Calculated properties

Ir2SrGe2 (I4/mmm) / DFT (r2SCAN) / rms thermal displacement of Sr atoms parallel to c at 298 K: 0.082 Å / root-mean-square displacement of strontium perpendicular to the c axis at 298 K: 0.082 Å / rms thermal displacement of Ir atoms parallel to c at 298 K: 0.078 Å / root-mean-square displacement of iridium perpendicular to the c axis at 298 K: 0.061 Å / rms thermal displacement of Ge atoms parallel to c at 298 K: 0.080 Å / root-mean-square displacement of germanium perpendicular to the c axis at 298 K: 0.068 Å
MnPSe3 (manganese selenophosphate) (R-3) / r2SCAN+rVV10 / rms thermal displacement of Mn atoms parallel to c at 298 K: 0.156 Å / root-mean-square displacement of manganese perpendicular to the c axis at 298 K: 0.117 Å / rms thermal displacement of P atoms parallel to c at 298 K: 0.120 Å / root-mean-square displacement of phosphorus perpendicular to the c axis at 298 K: 0.090 Å / rms thermal displacement of Se atoms parallel to c at 298 K: 0.131 Å / root-mean-square displacement of selenium perpendicular to the c axis at 298 K: 0.104 Å
BaSr4S5 (Immm) / r2SCAN+rVV10 / rms vibrational amplitude of Ba in the a direction at 298 K: 0.093 Å / b-axis RMS displacement of Ba at 298 K: 0.085 Å / rms thermal displacement of Ba atoms parallel to c at 298 K: 0.093 Å / rms vibrational amplitude of Sr in the a direction at 298 K: 0.091 Å / b-axis RMS displacement of Sr at 298 K: 0.095 Å / rms thermal displacement of Sr atoms parallel to c at 298 K: 0.091 Å
Ni4CdCs5F15 (P63/mmc) / r2SCAN+U / rms thermal displacement of Cs atoms parallel to c at 298 K: 0.142 Å / root-mean-square displacement of cesium perpendicular to the c axis at 298 K: 0.116 Å / rms thermal displacement of Cd atoms parallel to c at 298 K: 0.086 Å / root-mean-square displacement of cadmium perpendicular to the c axis at 298 K: 0.086 Å / rms thermal displacement of Ni atoms parallel to c at 298 K: 0.083 Å / root-mean-square displacement of nickel perpendicular to the c axis at 298 K: 0.096 Å
MgBaSi (Pnma) / DFT (r2SCAN) / rms vibrational amplitude of Si in the a direction at 298 K: 0.099 Å / b-axis RMS displacement of Si at 298 K: 0.097 Å / rms thermal displacement of Si atoms parallel to c at 298 K: 0.119 Å
K2Fe(SO4)2·2H2O (P-1) / r2SCAN+U / rms vibrational amplitude of O in the a direction at 298 K: 0.125 Å / b-axis RMS displacement of O at 298 K: 0.137 Å / rms thermal displacement of O atoms parallel to c at 298 K: 0.143 Å
VGaCa2O6 (P21/c) / DFT (r2SCAN) / rms vibrational amplitude of V in the a direction at 298 K: 0.065 Å / b-axis RMS displacement of V at 298 K: 0.066 Å / rms thermal displacement of V atoms parallel to c at 298 K: 0.065 Å / rms vibrational amplitude of O in the a direction at 298 K: 0.078 Å / b-axis RMS displacement of O at 298 K: 0.079 Å / rms thermal displacement of O atoms parallel to c at 298 K: 0.078 Å
K2Ge(IO3)6 (R-3) / DFT (r2SCAN) / rms thermal displacement of K atoms parallel to c at 298 K: 0.149 Å / root-mean-square displacement of potassium perpendicular to the c axis at 298 K: 0.132 Å / rms thermal displacement of Ge atoms parallel to c at 298 K: 0.096 Å / root-mean-square displacement of germanium perpendicular to the c axis at 298 K: 0.085 Å / rms thermal displacement of I atoms parallel to c at 298 K: 0.094 Å / root-mean-square displacement of iodine perpendicular to the c axis at 298 K: 0.090 Å
AcNaPo2 (R-3m) / r2SCAN+rVV10 / rms thermal displacement of Na atoms parallel to c at 298 K: 0.168 Å / root-mean-square displacement of sodium perpendicular to the c axis at 298 K: 0.178 Å / rms thermal displacement of Ac atoms parallel to c at 298 K: 0.139 Å / root-mean-square displacement of actinium perpendicular to the c axis at 298 K: 0.108 Å / rms thermal displacement of Po atoms parallel to c at 298 K: 0.125 Å / root-mean-square displacement of polonium perpendicular to the c axis at 298 K: 0.120 Å
YOF (yttrium oxide fluoride) (Pnma) / DFT (r2SCAN) / rms vibrational amplitude of F in the a direction at 298 K: 0.087 Å / b-axis RMS displacement of F at 298 K: 0.083 Å / rms thermal displacement of F atoms parallel to c at 298 K: 0.084 Å
CaHfB2O6 (R-3) / DFT (r2SCAN) / rms thermal displacement of Ca atoms parallel to c at 298 K: 0.080 Å / root-mean-square displacement of calcium perpendicular to the c axis at 298 K: 0.086 Å / rms thermal displacement of Hf atoms parallel to c at 298 K: 0.071 Å / root-mean-square displacement of hafnium perpendicular to the c axis at 298 K: 0.063 Å / rms thermal displacement of B atoms parallel to c at 298 K: 0.082 Å / root-mean-square displacement of boron perpendicular to the c axis at 298 K: 0.070 Å
Zn3As2O6 (zinc orthoarsenite) (Pbam) / DFT (r2SCAN) / rms vibrational amplitude of O in the a direction at 298 K: 0.135 Å / b-axis RMS displacement of O at 298 K: 0.125 Å / rms thermal displacement of O atoms parallel to c at 298 K: 0.117 Å